DFT results

Within r2SCAN, Nb3Ga2N (P4132) is found to have a states at the Fermi level per eV per atom of its element (Nb 4d) of 0.55, a states at the Fermi level per eV per atom of its element (Ga 4s) of 0.021, a states at the Fermi level per eV per atom of its element (Ga 4p) of 0.087 and a states at the Fermi level per eV per atom of its element (N 2p) of 0.063.

Within r²SCAN+rVV10 with HSE06 band edges, the Li_Pb defect in alpha-lead(II) oxide (in the growth limit that most favours this defect) (remark: further charges may be stable) is found to have a formation energy with Fermi level at valence band top (charge -1) of 1.45 eV.

Within r2SCAN, ScFe6Ga6 (Immm) is found to have a net magnetic moment of 1.00 μB per atom.

Within r²SCAN+U+rVV10, CsRbCuBr4 (P2_1) is found to have a largest spin moment within a sphere of 0.50 μB and a best other order less best altermagnet of -0.8 meV per magnetic atom.